| formula | symmetry | theory | remark | result |
|---|---|---|---|---|
| Co<sub>3</sub>RhSi<sub>2</sub> (cobalt rhodium silicide) | #11 | DFT (r2SCAN) | - | unit cell volume 269.5 Å³; number of formula units Z 4 |
| Tl<sub>4</sub>SnS<sub>3</sub> (thallium tin sulfide) | #140 | r2SCAN+rVV10 | - | unit cell volume 824.6 Å³; number of formula units Z 4 |
| In<sub>2</sub>Se (indium selenide) | #63 | DFT (r2SCAN) | - | unit cell volume 321.7 Å³; number of atoms in the cell 12 |
| cobaltite (CoAsS) | - | SCAN0 | - | unit cell volume (12 atoms) 170.7 Å³; volume per atom 14.22 Å³ |
| Ac5RuS4 | C2/m | DFT (r2SCAN) | - | unit cell volume (40 atoms) 1175 Å³ |
| lautite (CuAsS) | #62 | SevenNet-0 (machine-learned potential) | - | unit cell volume (Z = 4) 238.1 Å³; volume per atom 19.84 Å³ |
| Zn<sub>4</sub>SnTe<sub>5</sub> (zinc tin telluride) | #139 | DFT-PBEsol | - | unit cell volume 487.7 Å³; number of atoms in the cell 20 |
| Ti<sub>2</sub>RuNiBi<sub>2</sub> intermetallic | #122 | MACE-MPA-0 (machine-learned potential) | - | unit cell volume 472.4 Å³; number of formula units Z 4; volume per atom 19.68 Å³ |
| Nb<sub>2</sub>MoSi<sub>2</sub> (niobium molybdenum silicide) | #127 | HISS | - | unit cell volume (10 atoms) 149.9 Å³ |
| ScZr<sub>5</sub> intermetallic | #189 | TM | - | unit cell volume 139.1 Å³; number of atoms in the cell 6 |
| TaZrN (tantalum zirconium nitride) | #157 | MACE-MPA-0 (machine-learned potential) | - | unit cell volume (Z = 3) 132.4 Å³ |
| Ni<sub>13</sub>Ir<sub>3</sub> intermetallic | #38 | DFT (r2SCAN) | - | unit cell volume 364.5 Å³; number of atoms in the cell 32 |
| ThPtInGe<sub>2</sub> (thorium platinum indium germanide) | #107 | r2SCAN+rVV10 | - | unit cell volume (10 atoms) 211.6 Å³ |
| HfSiSe<sub>4</sub> | #141 | hybrid DFT (HSE06) | - | unit cell volume 582.8 Å³; number of atoms in the cell 24 |
| HfLu2Au | P4/mmm | hybrid DFT (HSE06) | - | unit cell volume 96.31 Å³; number of atoms in the cell 4; volume per atom 24.08 Å³ |
| SrGeS<sub>3</sub> | #221 | TM | - | unit cell volume (Z = 1) 107.2 Å³ |
| Sr<sub>2</sub>In<sub>6</sub>Ga intermetallic | #164 | MACE-MPA-0 (machine-learned potential) | - | unit cell volume 254.1 Å³; number of atoms in the cell 9 |
| HfV2B6 | P6/mmm | optB86b-vdW | - | unit cell volume (Z = 1) 77.12 Å³ |
| Ti<sub>11</sub>Si<sub>5</sub> (titanium silicide) | #97 | DFT (r2SCAN) | - | unit cell volume (Z = 6) 1494 Å³; volume per atom 15.56 Å³ |
| YHfNbO<sub>6</sub> (yttrium hafnium niobium oxide) | #163 | DFT (r2SCAN) | - | unit cell volume 236.6 Å³; number of formula units Z 2 |
| TlMoF<sub>4</sub> (thallium molybdenum fluoride) | #71 | DFT (r2SCAN) | - | unit cell volume (Z = 4) 402.7 Å³ |
| Na<sub>2</sub>MoSe<sub>4</sub> (sodium molybdenum selenide) | #189 | MACE-MPA-0 (machine-learned potential) | doubtful: it relaxed to a cell whose proportions differ from the given one's by over 8% | unit cell volume 480.8 Å³; number of atoms in the cell 21 |
| TaSb<sub>2</sub> (tantalum antimonide) | #71 | DFT-PBEsol | - | unit cell volume 282.4 Å³; number of atoms in the cell 12 |
| vacancy-ordered double perovskite Rb<sub>2</sub>SnBr<sub>6</sub> | - | CHGNet 0.3.0+D3(BJ) (machine-learned potential) | - | unit cell volume 1216 Å³; number of formula units Z 4 |
| CaMg<sub>2</sub>Sb<sub>2</sub> (calcium magnesium antimonide) | #164 | DFT-PBE | - | unit cell volume 144.3 Å³; number of formula units Z 1 |
| Co<sub>24</sub>TaSe<sub>50</sub> (cobalt tantalum selenide) | #12 | r2SCAN+rVV10 | - | unit cell volume 2704 Å³; number of atoms in the cell 150; volume per atom 18.03 Å³ |
| CaMg<sub>6</sub>Gd intermetallic | #187 | mBEEF | - | unit cell volume (Z = 1) 206.4 Å³; volume per atom 25.80 Å³ |
| Ag<sub>7</sub>Al intermetallic | #69 | DFT-PBEsol | - | unit cell volume (Z = 4) 526.5 Å³; volume per atom 16.45 Å³ |
| Hf<sub>3</sub>Co<sub>8</sub>Ni<sub>4</sub> intermetallic | #225 | DFT (r2SCAN) | - | unit cell volume 1510 Å³; number of atoms in the cell 120; volume per atom 12.58 Å³ |
| CdZnSeTe | #156 | Stillinger-Weber (force field) | - | unit cell volume 112.3 Å³; number of atoms in the cell 4 |
| TiNb2N3 | Immm | MACE-MPA-0 (machine-learned potential) | - | unit cell volume (Z = 2) 125.8 Å³ |
| TiRu<sub>4</sub>Si<sub>2</sub>Ge | #47 | MACE-MPA-0 (machine-learned potential) | - | unit cell volume (Z = 1) 106.0 Å³ |